DFT results

| Formula | Symmetry | System | Theory | Highest long-lived on-site d-electron moment in the paramagnetic (PM) phase [μ_B] | Largest instantaneous d-electron local moment [μ_B] | Quasi-particle mass in units of the bare band mass |
|---|---|---|---|---|---|---|
| Ti2ZrMoS8 | P2/m | -1.5% [100] uniaxial strain | PBEsol+DMFT | 0.688 | 1.921 | 1.461 |
| Pd2AuIn | P4/mmm | - | PBEsol+DMFT | 0.015 | 0.666 | 1.014 |